Within r2SCAN shifted to the HSE06 gap, ZnSi₆₄ in P-43m, no. 215 is found to have an α at 589 nm (direct transitions only) of 3.2 per μm and a photovoltaic efficiency limit of a 0.5 μm film from direct optical transitions of 0.7 %.
Al₂MnTe₄ in Fd-3m, no. 227 was studied in r2SCAN+rVV10 shifted to the HSE06 gap, where its α at 589 nm (direct transitions only) equals 4.1 per μm and its photovoltaic efficiency limit of a 0.5 μm film from direct optical transitions equals 12.0 %.
Within r2SCAN+U shifted to the HSE06 gap, quadruple perovskite Fe₄Cu₃TmO₁₂ is found to have an α at 589 nm (direct transitions only) of 4.4 per μm and a photovoltaic efficiency limit of a 0.5 μm film from direct optical transitions of 22.0 %.
LiAlGe in F-43m was studied in r2SCAN shifted to the HSE06 gap, where its α at 589 nm (direct transitions only) equals 0.00 per μm and its photovoltaic efficiency limit of a 0.5 μm film from direct optical transitions equals 1.3 %.
Within r2SCAN+rVV10 shifted to the HSE06 gap, N₂H₈PtI₆ in Fm-3m, no. 225 is found to have an α at 589 nm (direct transitions only) of 12 per μm and a photovoltaic efficiency limit of a 0.5 μm film from direct optical transitions of 13.8 %.
AgSrBaSb in F-43m, no. 216 was studied in r2SCAN+rVV10 shifted to the HSE06 gap, where its α at 589 nm (direct transitions only) equals 29 per μm and its photovoltaic efficiency limit of a 0.5 μm film from direct optical transitions equals 6.6 %.
RuLuRa₂O₆ in Fm-3m, no. 225 was studied in r2SCAN shifted to the HSE06 gap, where its α at 589 nm (direct transitions only) equals 0.00 per μm and its photovoltaic efficiency limit of a 0.5 μm film from direct optical transitions equals 7.3 %.